DFT results

Formula, Symmetry, Functional, Average distance from Pd to its 12 nearest neighbors [Å], Average distance from Ag to its 12 nearest neighbors [Å]
Ag₃PdNi, P2/m, PBEsol, 2.798, 2.773